MgAl2O4 [Fd-3m] (temperature: 600) was studied in Boltzmann equation in PET-OMat, on a structure that the potential relaxed and DFT didn't, where its mean lattice thermal conductivity at 600 K by the Boltzmann equation in a learned potential equals 12.90 W/(m K), its lattice thermal conductivity in its best direction at 600 K by the Boltzmann equation in a learned potential equals 12.90 W/(m K), its lattice thermal conductivity in its worst direction at 600 K by the Boltzmann equation in a learned potential equals 12.90 W/(m K), its ratio of the best direction's lattice thermal conductivity to the worst's at 600 K by the Boltzmann equation in a learned potential equals 1.00, its mean lattice thermal conductivity with one isotope of each element at 600 K by the Boltzmann equation in a learned potential equals 12.96 W/(m K) and its mean width of the phonons, as a share of their frequency, at 600 K by the Boltzmann equation in a learned potential equals 2.26 %.

Ag2SiSe3 [C2/c] was studied in DFT-r2SCAN, where its mean electron mass equals 0.11 m_e.

Within DFT-r2SCAN, TaNb₁₀ [C2/m] is found to have an elastic constant (C46) of 0.2 GPa.

A neutral strontium vacancy (V_Sr) in SrMgSi [Pnma] (Sr-rich) was studied in DFT-r2SCAN, where its unrelaxed formation energy equals 2.86 eV and its change of net moment equals 0.0 μB.